Simulation summary

When Al4SnTe4 [I-4] is calculated with r2SCAN+rVV10, the unit-cell volume (18 atoms) is 557.5 Å³.